crystal; symmetry; theory; result
AlLi₂NaH₆; R3, no. 146; r²SCAN; "conventional cell volume (hexagonal axes) 284.1 Å³; number of formula units Z 3; volume per atom 9.470 Å³"
Zn₂OSe; I4̄2d, no. 122; GGA-PBEsol; conventional cell volume (16 atoms) 259.7 Å³
ZnAgTi₄; P4/mmm, no. 123; GGA-PBEsol; "conventional cell volume (6 atoms) 96.88 Å³; volume per atom 16.15 Å³"
AlRhGd; Pnma, no. 62; r²SCAN; "conventional cell volume (Z = 4) 232.1 Å³; volume per atom 19.34 Å³"
Ni₃YSi₂; P6/mmm, no. 191; r²SCAN; conventional cell volume (Z = 1) 82.44 Å³
cubic perovskite thallium manganese fluoride; -; r²SCAN; "conventional cell volume (5 atoms) 75.67 Å³; volume per atom 15.13 Å³"
Bi₄PO₄Br; C2/m, no. 12; SevenNet-0 (machine-learned potential); "conventional cell volume (Z = 2) 379.7 Å³; volume per atom 18.99 Å³"
LiYPb; F-43m; r²SCAN; "conventional cell volume 349.3 Å³; number of formula units Z 4"
Ga₆As₅N; P31m, no. 157; GGA-PBEsol; "conventional cell volume 243.3 Å³; number of formula units Z 1; volume per atom 20.28 Å³"
Fe₄Mn₃; I4/mmm, no. 139; r²SCAN; "conventional cell volume 176.8 Å³; number of formula units Z 2; volume per atom 12.63 Å³"
GaMn₂Ta; P4/mmm, no. 123; r2SCAN+rVV10; "conventional cell volume (Z = 1) 54.17 Å³; volume per atom 13.54 Å³"
In₂AuCa₃; P4/mmm, no. 123; r²SCAN; "conventional cell volume 159.7 Å³; number of atoms in the cell 6"
Ti5IrPt4; P4/mmm; r²SCAN; conventional cell volume (Z = 1) 152.9 Å³
MnCo₄Fe; P6/mmm, no. 191; PET-OMat-S (machine-learned potential); "conventional cell volume 66.97 Å³; number of formula units Z 1"
Al₇GaN₄Sb₄; R3m, no. 160; PET-OMAD-S (machine-learned potential); "conventional cell volume (hexagonal axes) 817.0 Å³; number of atoms in the cell 48; volume per atom 17.02 Å³"
AlN; F-43m; r²SCAN; "conventional cell volume (Z = 4) 83.44 Å³; volume per atom 10.43 Å³"
TaNbC2; P-6; GGA-PBEsol; "conventional cell volume 142.9 Å³; number of atoms in the cell 12"
RbI2Br; Cm; r2SCAN+rVV10; conventional cell volume (8 atoms) 343.5 Å³
anatase-type SnO2; I41/amd; r²SCAN; "conventional cell volume 163.2 Å³; number of formula units Z 4"
Sn₃Se₄; C2/m, no. 12; PET-OMAD-S (machine-learned potential); "conventional cell volume 379.9 Å³; number of formula units Z 2"
Sn₂SiGeO₈; Immm, no. 71; rigid-ion Morse (force field); "conventional cell volume 248.7 Å³; number of formula units Z 2"
nevskite (BiSe); P-3m1; PBE+D3(BJ); conventional cell volume (12 atoms) 349.4 Å³
AlGaIn₂Sb₄; R3m, no. 160; r²SCAN; conventional cell volume (hexagonal axes, 24 atoms) 771.8 Å³
Al₂InP₃; I4̄m2, no. 119; GFN1-xTB (tight binding); conventional cell volume (12 atoms) 277.0 Å³
Zn₂Ir₂SrB; P4/mmm, no. 123; r²SCAN; "conventional cell volume 99.48 Å³; number of formula units Z 1"
WTiZrTe₆; P312, no. 149; rev-vdW-DF2; "conventional cell volume 242.1 Å³; number of atoms in the cell 9"
AlPt₃Fe₂; Cmmm, no. 65; EAM (force field); "conventional cell volume 324.5 Å³; number of formula units Z 4"
Co2OsGe4; I4122; r²SCAN; conventional cell volume (Z = 4) 415.8 Å³
LiSrIn3P4; P-43m; MACE-MPA-0 (machine-learned potential); "conventional cell volume 240.9 Å³; number of atoms in the cell 9; volume per atom 26.76 Å³"
LaPt3Be2; P6/mmm; r²SCAN; conventional cell volume (Z = 1) 94.26 Å³
half-Heusler lithium zinc nitride; -; rev-vdW-DF2; conventional cell volume (Z = 4) 117.1 Å³
NiTi2; Fm-3m; PET-MAD-S 1.6 (machine-learned potential); "conventional cell volume 195.3 Å³; number of atoms in the cell 12"